Calculated properties

Q: What does r2SCAN+rVV10 and r2SCAN give for SiSe2 (I-42d, No. 122)?
A: The elastic constant (C11) is 53.0 GPa, the elastic constant (C12) is -0.5 GPa, the elastic constant (C13) is 27.8 GPa, the elastic constant (C33) is 46.5 GPa, the elastic constant (C44) is 33.4 GPa and the elastic constant (C66) is 14.1 GPa.

Q: What does r²SCAN give for the Mg-Ni-Al compound Mg2Ni3Al9 (C2/c, No. 15)?
A: The elastic constant (C11) is 184 GPa, the elastic constant (C12) is 105 GPa, the elastic constant (C13) is 53.6 GPa, the elastic constant (C22) is 187 GPa, the elastic constant (C23) is 56.8 GPa and the elastic constant (C33) is 179 GPa.

Q: What does r2SCAN+rVV10 give for thallium telluride (Tl2Te3) (Cc, No. 9)?
A: The elastic constant (C44) is 5.1 GPa, the elastic constant (C55) is 7.4 GPa, the elastic constant (C66) is 10.8 GPa, the elastic constant (C15) is 0.9 GPa, the elastic constant (C25) is -4.3 GPa and the elastic constant (C35) is -0.2 GPa.

Task: estimate the r²SCAN result for the Pd-Zn compound Pd5Zn (Cmmm, No. 65).
Answer: elastic constant (C44) 75.4 GPa, elastic constant (C55) 77.6 GPa and elastic constant (C66) 79.3 GPa

Task: estimate the r2SCAN+U result for indium chromium fluoride (In2CrF8) (C2/m, No. 12) (remark: elastically unstable).
Answer: elastic constant (C46) -6.5 GPa

Task: estimate the r²SCAN result for magnesium zirconium oxide (MgZrO3) (R3c, No. 161).
Answer: elastic constant (C11) 300 GPa, elastic constant (C12) 126 GPa, elastic constant (C13) 93.4 GPa, elastic constant (C33) 244 GPa, elastic constant (C44) 91.9 GPa and elastic constant (C14) 6.1 GPa

Q: What does r2SCAN+rVV10 give for C5H8O5 (C2, No. 5)?
A: The elastic constant (C44) is 2.8 GPa, the elastic constant (C55) is 14.5 GPa, the elastic constant (C66) is 6.3 GPa, the elastic constant (C15) is -0.2 GPa, the elastic constant (C25) is -0.3 GPa and the elastic constant (C35) is 11.0 GPa.

Q: What does r²SCAN give for Gd2CoSi2 (C2/m)?
A: The elastic constant (C11) is 150 GPa, the elastic constant (C12) is 71.7 GPa, the elastic constant (C13) is 46.9 GPa, the elastic constant (C22) is 177 GPa, the elastic constant (C23) is 33.5 GPa and the elastic constant (C33) is 160 GPa.

Q: What does r²SCAN give for the Ca-Ag-Al compound CaAgAl3 (I4mm, No. 107)?
A: The elastic constant (C11) is 109 GPa, the elastic constant (C12) is 33.8 GPa, the elastic constant (C13) is 60.6 GPa, the elastic constant (C33) is 101 GPa, the elastic constant (C44) is 39.4 GPa and the elastic constant (C66) is 42.6 GPa.

Task: estimate the r2SCAN+rVV10 result for C22H30O4S2Si2 (P-1, No. 2).
Answer: elastic constant (C11) 26.4 GPa, elastic constant (C12) 12.4 GPa, elastic constant (C13) 9.4 GPa, elastic constant (C22) 21.7 GPa, elastic constant (C23) 7.8 GPa and elastic constant (C33) 21.8 GPa

Q: What does r²SCAN give for europium gallium oxide (Eu3GaO6) (Cmc2_1, No. 36)?
A: The elastic constant (C44) is 54.9 GPa, the elastic constant (C55) is 48.8 GPa and the elastic constant (C66) is 44.5 GPa.

Task: estimate the r²SCAN result for the Nb-W compound NbW7 (P4/mmm, No. 123).
Answer: elastic constant (C11) 488 GPa, elastic constant (C12) 223 GPa, elastic constant (C13) 191 GPa, elastic constant (C33) 520 GPa, elastic constant (C44) 133 GPa and elastic constant (C66) 168 GPa

Q: What does r²SCAN give for MgCd(NO2)4·2H2O (C2/c, No. 15)?
A: The elastic constant (C44) is 11.7 GPa, the elastic constant (C55) is 12.0 GPa, the elastic constant (C66) is 10.9 GPa, the elastic constant (C15) is -0.8 GPa, the elastic constant (C25) is -1.7 GPa and the elastic constant (C35) is -0.2 GPa.

Task: estimate the r²SCAN result for the Hf-In compound Hf3In5 (Cmmm, No. 65).
Answer: elastic constant (C11) 149 GPa, elastic constant (C12) 65.4 GPa, elastic constant (C13) 79.0 GPa, elastic constant (C22) 146 GPa, elastic constant (C23) 62.3 GPa and elastic constant (C33) 147 GPa

Task: estimate the r²SCAN result for ZrRuGa5 (P4/mmm).
Answer: elastic constant (C11) 207 GPa, elastic constant (C12) 48.7 GPa, elastic constant (C13) 92.9 GPa, elastic constant (C33) 202 GPa, elastic constant (C44) 60.1 GPa and elastic constant (C66) 36.6 GPa

Task: estimate the r²SCAN result for the Ca-Pd-Ag compound Ca2Pd2Ag (Immm, No. 71).
Answer: elastic constant (C11) 120 GPa, elastic constant (C12) 81.5 GPa, elastic constant (C13) 36.4 GPa, elastic constant (C22) 104 GPa, elastic constant (C23) 41.0 GPa and elastic constant (C33) 98.7 GPa

Task: estimate the r²SCAN result for the Sc-Mg-Ni compound Sc4MgNi (F-43m, No. 216).
Answer: elastic constant (C11) 89.1 GPa, elastic constant (C12) 55.0 GPa and elastic constant (C44) 29.3 GPa

Q: What does r²SCAN give for erbium vanadium oxide (ErVO4) (I4_1/a, No. 88)?
A: The elastic constant (C16) is 30.0 GPa.

Task: estimate the r²SCAN result for CuS3O9 (Cc).
Answer: elastic constant (C44) 23.0 GPa, elastic constant (C55) 19.3 GPa, elastic constant (C66) 14.5 GPa, elastic constant (C15) -8.7 GPa, elastic constant (C25) 2.4 GPa and elastic constant (C35) 0.3 GPa

Q: What does r²SCAN give for the Cr-Rh compound CrRh3 (P6_3/mmc, No. 194)?
A: The elastic constant (C11) is 419 GPa, the elastic constant (C12) is 148 GPa, the elastic constant (C13) is 133 GPa, the elastic constant (C33) is 433 GPa and the elastic constant (C44) is 78.0 GPa.

Q: What does r²SCAN give for yttrium bismuth scandium oxide (YBi2ScO6) (R3, No. 146)?
A: The elastic constant (C15) is -8.3 GPa.

Q: What does r²SCAN give for the Hf-Pd-Al compound Hf3Pd2Al7 (R-3m, No. 166)?
A: The elastic constant (C11) is 262 GPa, the elastic constant (C12) is 67.4 GPa, the elastic constant (C13) is 79.7 GPa, the elastic constant (C33) is 274 GPa, the elastic constant (C44) is 83.9 GPa and the elastic constant (C14) is -4.2 GPa.

Task: estimate the r²SCAN result for MnNi6Rh2 (C2/m).
Answer: elastic constant (C11) 288 GPa, elastic constant (C12) 172 GPa, elastic constant (C13) 153 GPa, elastic constant (C22) 254 GPa, elastic constant (C23) 152 GPa and elastic constant (C33) 263 GPa

Q: What does r2SCAN+rVV10 give for Nd4S3Br6 (C2/c, No. 15)?
A: The elastic constant (C44) is 31.6 GPa, the elastic constant (C55) is 25.6 GPa, the elastic constant (C66) is 7.3 GPa, the elastic constant (C15) is 0.4 GPa, the elastic constant (C25) is 3.2 GPa and the elastic constant (C35) is -2.2 GPa.